hybrid DFT (HSE06) gives Nb5Mo (space group Cmmm) (remark: doubtful: it relaxed to a cell whose proportions differ from the given one's by over 8%) a unit cell volume (Z = 2) of 208.4 Å³.
DFT (PBEsol) predicts that VCo3Zn2 (space group P4/mmm) has a unit cell volume of 67.88 Å³ and a number of formula units Z of 1.
DFT (r2SCAN) gives LaVN3 (space group P1) a unit cell volume (Z = 2) of 128.8 Å³.
hybrid DFT (HSE06) gives PbV2O6 (space group P-31m) a unit cell volume of 114.2 Å³ and a number of atoms in the cell of 9.
SevenNet-0 (machine-learned potential) predicts that Cu2Zn3O5 (space group R3m) has a unit cell volume (hexagonal axes, Z = 3) of 363.7 Å³ and a volume per atom of 12.12 Å³.
DFT (PBEsol) predicts that RuCoSi4 (space group C2/m) has a unit cell volume (24 atoms) of 321.9 Å³.
DFT (r2SCAN) predicts that BaAg2Sc2S5 (space group P4/mmm) has a unit cell volume of 247.0 Å³ and a number of formula units Z of 1.
DFT (r2SCAN) predicts that RuPd3Pt12 (space group P4/mmm) has a unit cell volume of 242.1 Å³, a number of atoms in the cell of 16 and a volume per atom of 15.13 Å³.
DFT (PBEsol) gives MgCu2Ge (space group Fm-3m) a unit cell volume of 223.7 Å³ and a number of atoms in the cell of 16.
DFT-LDA gives CuNbAl2 (space group P4/mmm) a unit cell volume of 56.88 Å³ and a number of formula units Z of 1.
r2SCAN+D3(BJ) predicts that GaClBrI (space group P21/m) has a unit cell volume (Z = 2) of 284.4 Å³ and a volume per atom of 35.56 Å³.
r2SCAN+rVV10 gives AgIn5S8 (space group C2) a unit cell volume of 705.9 Å³ and a number of atoms in the cell of 28.
PET-OMAD-S (machine-learned potential) predicts that CsTlSe (space group P4/nmm) has a unit cell volume (6 atoms) of 218.8 Å³.
DFT (PBEsol) predicts that BaSrW2O8 (space group I-4) has a unit cell volume (24 atoms) of 371.9 Å³ and a volume per atom of 15.50 Å³.
DFT (PBEsol) predicts that Ca3PBi (space group Pm-3m) has a unit cell volume of 154.1 Å³, a number of atoms in the cell of 5 and a volume per atom of 30.83 Å³.
PET-MAD-S 1.6 (machine-learned potential) gives K2TeBr6 (space group P4/mnc) a unit cell volume (Z = 2) of 616.0 Å³ and a volume per atom of 34.22 Å³.
DFT (r2SCAN) predicts that TcNi (space group Pmma) has a unit cell volume (4 atoms) of 49.00 Å³.
DFT (r2SCAN) predicts that Pb3Hg3S4Te2 (space group P3m1) has a unit cell volume (Z = 1) of 409.8 Å³ and a volume per atom of 34.15 Å³.
DFT (PBE) predicts that RbLiSe (space group P4/nmm) has a unit cell volume of 163.1 Å³, a number of formula units Z of 2 and a volume per atom of 27.19 Å³.
hybrid DFT (HSE06) predicts that MnCoZn4 (space group Immm) has a unit cell volume of 171.7 Å³, a number of atoms in the cell of 12 and a volume per atom of 14.31 Å³.
DFT (r2SCAN) predicts that NaSbTe2 (space group C2/c) has a unit cell volume (16 atoms) of 534.4 Å³.
PET-OMat-S (machine-learned potential) predicts that willemite-II Si3N4 has a unit cell volume of 273.4 Å³ and a number of formula units Z of 4.
HISS gives 2H delafossite AuAlO2 a unit cell volume (Z = 2) of 88.03 Å³.
DFT (PBE) gives LuCoAl2 (space group Cmcm) a unit cell volume of 271.8 Å³ and a number of atoms in the cell of 16.